Simulation summary

Within DFT (r2SCAN), Zr2IrAu (P4/mmm) is found to have a net spin magnetic moment including spin–orbit interaction of 0.29 μB per formula unit.

Sr4BiTe3 (Pm-3m) was studied in r2SCAN+rVV10, where its net spin magnetic moment including spin–orbit interaction equals 0.06 μB per formula unit.

Ni3Mn2W(PO4)6 (P1) was studied in r2SCAN+U, where its net spin magnetic moment including spin–orbit interaction equals 14.00 μB per formula unit.

MgPt4 (I4/m) was studied in DFT (r2SCAN), where its net spin magnetic moment including spin–orbit interaction equals 0.00 μB per formula unit.

La2AgSn (P4/mmm) was studied in DFT (r2SCAN), where its net spin magnetic moment including spin–orbit interaction equals 0.47 μB per formula unit.

Rb2CaNp3O12 (C2/m) was studied in r2SCAN+U, where its net spin magnetic moment including spin–orbit interaction equals 0.95 μB per formula unit.